cubic NdRu4Sb12 (Im-3, no. 204) by DFT-r2SCAN -> mean Bader charge on neodymium atoms 1.63 e, mean Bader charge on ruthenium atoms -0.54 e, mean Bader charge on antimony atoms 0.04 e
orthorhombic AsBiMg2O6 (Cmcm, no. 63), conduction electrons by r²SCAN + SOC -> maximum PF/τ at 300 K 11 ×10¹⁰ W/(m K² s), maximum PF/τ at 600 K 20 ×10¹⁰ W/(m K² s), maximum PF/τ at 900 K 26 ×10¹⁰ W/(m K² s)
triclinic BBeNaO3 (P-1, no. 2) by r²SCAN shifted to the HSE06 gap -> static index of refraction (electronic only) 1.55, ion-clamped dielectric constant 2.41, refractive index at 589 nm 1.56, Δn (long-wavelength limit) 0.056, birefringence at 589 nm 0.058, Abbe's number 81
K2Te(110) [Fm-3m] covered by SrHfO3(001) [Pnma] by r²SCAN+rVV10 with HSE06 band edges -> band offset VBM(SrHfO3) − VBM(K2Te) -2.17 eV, band offset CBM(SrHfO3) − CBM(K2Te) 0.796 eV
tetragonal Au3Ga4IrY2 (P-4m2, no. 115) by DFT-r2SCAN -> imaginary part of the interband dielectric function at 0.5 eV 61, imaginary part of the interband dielectric function at 0.75 eV 37, imaginary part of the interband dielectric function at 1 eV 32, imaginary part of the interband dielectric function at 1.25 eV 24, imaginary part of the interband dielectric function at 1.5 eV 19, imaginary part of the interband dielectric function at 2 eV 15
monoclinic O2Sb2Sr2Te3 (C2/m, no. 12), 121Sb Mössbauer resonance by r²SCAN+rVV10 -> Sb IS vs. InSb -5.10 mm/s, eQV_zz(Sb) 4.90 mm/s, Vzz(Sb) -11.2 ×10²¹ V/m², EFG asymmetry parameter η at the Sb site 0.33
tetragonal AlBe6CuLi (I4_1md, no. 109) by r²SCAN with the coupling to phonons -> r2SCAN Sommerfeld coefficient 6.79 mJ/(mol K²)
monoclinic Cd2P3SbSn2 (C2, no. 5), (4 0 -1) slab by DFT-r2SCAN -> specific surface energy 0.60 J/m²
rhombohedral AsCu3SSe3 (R3m, no. 160), at 4 GPa by DFT (LDA) -> atomic volume 18.8 Å^3/atom
orthorhombic In9Ni4Sm11 (Cmmm, no. 65) by Meep, on r²SCAN -> dense L/S contrast of the mask 93.0 %, reticle-induced offset in best focus between two pitches 13.4 nm
rhombohedral InSScSe (R3m, no. 160) by DFT (LDA) -> theoretical energy gap 0.00 eV
hexagonal CoP2Sc6 (P-62m, no. 189) by DFT-r2SCAN -> worst-axis ρ0λ 59.1 ×10⁻¹⁶ Ω m², spin polarization P of the electric current 40 %
monoclinic LaP7 (P2_1/c, no. 14), holes by r²SCAN + SOC (remark: The undoped crystal's own electrons and holes change the coefficient by 10 μV/K or more up to 10¹⁹ per cm³ at 900 K, and the second set's often at heavier doping and lower temperature too. Those values hang on the gap, and on giving electrons and holes the same relaxation time. r2SCAN usually makes a gap too narrow. HSE06 gives these bands a gap of 1.43 eV) -> S (600 K, doping 1e+18 cm⁻³) 723 uV/K, S (600 K, doping 1e+19 cm⁻³) 525 uV/K, S (600 K, doping 1e+20 cm⁻³) 328 uV/K, S (600 K, doping 1e+21 cm⁻³) 134 uV/K
cubic PdSe8V4 (F-43m, no. 216) by DFT-HSE06 -> theoretical spin-resolved band gap (one channel) 0.83 eV
Zr5MoRh4 (P4/mmm) by DFT-r2SCAN -> worst-axis ρ0λ 28.4 ×10⁻¹⁶ Ω m²
rhombohedral AsTe2Tl (R3m, no. 160) by r²SCAN+rVV10 shifted to the HSE06 gap -> ordinary refractive index at 589 nm 6.76, refractive index nc at 589 nm 5.66